TmRh3C (Pm-3m); r²SCAN; spectral position of the reflectivity minimum 740 nm; dip reflectance 48 %
Ti2Nb3Co4CuGe4Si (I-4m2, no. 119); r²SCAN; theoretical density 7.31 g/cm3; E_hull (compound itself excluded from the hull) 20 meV per atom; crystal binding energy relative to isolated atoms 5.31 eV atom⁻¹
Mn2Pd5Si (Pbam, no. 55), cell parameters taken from Mn2Ni5Si; PBEsol+DMFT; maximum dynamically screened moment of a d shell in the paramagnetic state 3.694 Bohr magnetons; largest instantaneous d-shell magnetic moment 3.812 Bohr magnetons
Pd2RhTe4 (C2/m), (100) surface, ending in Pd over Te; r²SCAN; outward relaxation of surface Pd atoms relative to the slab center -2.41 Å
CsHoS2 (P63/mmc, no. 194); HSE06 (remark: 4f levels left out); calculated band gap 3.07 eV
hexagonal YGaO3 (P63cm, no. 185), n-type carriers; HSE06 + SOC; thermoelectric power at 900 K and a carrier density of 1e+18 cm⁻³ -519 μV K⁻¹; thermoelectric power at 900 K and a carrier density of 1e+19 cm⁻³ -323 μV K⁻¹; thermoelectric power at 900 K and a carrier density of 1e+20 cm⁻³ -147 μV K⁻¹
Ba4FeTa10O30 (Imm2, no. 44); r2SCAN+U; calculated band gap 2.11 eV
half-Heusler LiAlSi, p-type transport; HSE06 + SOC; thermoelectric power at 900 K and a carrier density of 1e+18 cm⁻³ 84 μV K⁻¹; thermoelectric power at 900 K and a carrier density of 1e+19 cm⁻³ 311 μV K⁻¹; thermoelectric power at 900 K and a carrier density of 1e+20 cm⁻³ 245 μV K⁻¹; thermoelectric power at 900 K and a carrier density of 1e+21 cm⁻³ 87 μV K⁻¹
Rh2NbIn (I4/mmm, no. 139); r²SCAN; average volume per atom 16.0 A^3/atom
orthorhombic SrSnO3 (Pnma, no. 62), (010) face, top layer SrO, then O and, on the other side, top layer O, then Sn; r²SCAN; mean specific surface energy 1.32 J m-2; occupied surface-state level above the bulk VBM 0.21 eV; surface LUMO depth below the bulk conduction band minimum 0.96 eV; mean direction-averaged surface stress (tensile positive) 2.1 N/m
TaTiW8 (P-1, no. 2); PET-OMAD-S (machine-learned potential); E_f -0.05 eV atom⁻¹
Ta2Co3 (Fdd2, no. 43); r²SCAN; spectral extent of optical hyperbolicity 0.00 eV; average interband ε₂ between 800 and 2500 nm 60
LuPa2O6 (Immm, no. 71); r²SCAN; imaginary part of the dielectric constant due to interband transitions at 0.5 eV 9.4; imaginary part of the dielectric constant due to interband transitions at 0.75 eV 5.5; imaginary part of the dielectric constant due to interband transitions at 1 eV 1.7; imaginary part of the dielectric constant due to interband transitions at 1.25 eV 0.96; imaginary part of the dielectric constant due to interband transitions at 1.5 eV 0.42; imaginary part of the dielectric constant due to interband transitions at 2 eV 0.19
Ni3Sb2Te2 (Cm, no. 8); r²SCAN; electronic density of states N(EF) with SO coupling 0.48 per eV per atom
Cu2AsO5 (Cmcm, no. 63); r2SCAN shifted to the HSE06 gap; refractive index along the a axis at 589 nm 3.07; real part of the refractive index for E ∥ b at 589 nm 2.98; index of refraction along c at a wavelength of 589 nm 2.89
Ba3BiN4 (Immm, no. 71), start: r²SCAN; G0W0@r2SCAN; quasiparticle renormalization factor Z at EF from G₀W₀ on top of r²SCAN 0.57; band narrowing at EF from r2SCAN to G0W0 1 %; r2SCAN+G0W0 occupied QP bandwidth 2.16 eV